DFT results

At the r2SCAN+rVV10 level, ScLi₂RbBr₆ (R3̄, no. 148) shows a valence-band separation E_v1 − E_v2 of 0.00 eV.
According to r2SCAN+rVV10, Bi2Te2Se (P21/m) has a valence-band separation E_v1 − E_v2 of 0.06 eV.
At the r2SCAN+rVV10 level, YCl₃·6H₂O (P2/c, no. 13) shows a valence-band separation E_v1 − E_v2 of 0.00 eV.
At the r²SCAN level, AlMnSi (Pnma, no. 62) shows a valence-band separation E_v1 − E_v2 of 0.00 eV.
According to r2SCAN+rVV10, TaNa₃Se₃S (R3m, no. 160) has a valence-band separation E_v1 − E_v2 of 0.10 eV.
At the r2SCAN+rVV10 level, Y2CuInSe4 (Cmcm) shows a valence-band separation E_v1 − E_v2 of 0.16 eV.
According to r²SCAN, Pr₆N₃S₄Cl (Pnma, no. 62) has a valence-band separation E_v1 − E_v2 of 0.00 eV.
According to r2SCAN+rVV10, Sb₂SeS₂ (C2/m, no. 12) has a valence-band separation E_v1 − E_v2 of 0.09 eV.
According to r2SCAN+rVV10, C₁₄H₁₂BrNO (P2₁, no. 4) has a valence-band separation E_v1 − E_v2 of 0.00 eV.
At the r2SCAN+rVV10 level, C₁₁H₁₆ClNO₃ (P1̄, no. 2) shows a valence-band separation E_v1 − E_v2 of 0.19 eV.
According to r²SCAN, BiLa₂H₃ (C2/m, no. 12) has a valence-band separation E_v1 − E_v2 of 0.02 eV.
According to r²SCAN, La2Pr2O4Se3 (Amm2) has a valence-band separation E_v1 − E_v2 of 0.00 eV.
At the r2SCAN+rVV10 level, C₆H₈Cl₈N₄Pt (Pnnm, no. 58) shows a valence-band separation E_v1 − E_v2 of 0.00 eV.
According to r²SCAN, Cd₃O₆S (P1̄, no. 2) has a valence-band separation E_v1 − E_v2 of 0.17 eV.
At the r²SCAN level, TlLi₂IO₆ (R3, no. 146) shows a valence-band separation E_v1 − E_v2 of 0.06 eV.
According to r2SCAN+rVV10, C₂H₁₂Cl₆N₆Sn (C2/c, no. 15) has a valence-band separation E_v1 − E_v2 of 0.00 eV.
According to r2SCAN+rVV10, C₁₂H₁₇NO₃S (P1̄, no. 2) has a valence-band separation E_v1 − E_v2 of 0.00 eV.
At the r²SCAN level, Mg2FeH6 (Fm-3m) shows a valence-band separation E_v1 − E_v2 of 0.00 eV.
According to r2SCAN+rVV10, VTaAg₆S₈ (P4̄m2, no. 115) has a valence-band separation E_v1 − E_v2 of 0.00 eV.
According to r²SCAN, Li₂TeO₄ (P4₁22, no. 91) has a valence-band separation E_v1 − E_v2 of 0.00 eV.
At the r2SCAN+rVV10 level, Pr₄N₂Te₃ (Pnma, no. 62) shows a valence-band separation E_v1 − E_v2 of 0.00 eV.
At the r2SCAN+rVV10 level, ThHgCl₆ (R3̄, no. 148) shows a valence-band separation E_v1 − E_v2 of 0.01 eV.
According to r²SCAN, RaCa₆O₁₇P₄ (R3̄m, no. 166) has a valence-band separation E_v1 − E_v2 of 0.00 eV.
At the r2SCAN+rVV10 level, C₇H₁₀F₆O₄ (C2/c, no. 15) shows a valence-band separation E_v1 − E_v2 of 0.00 eV.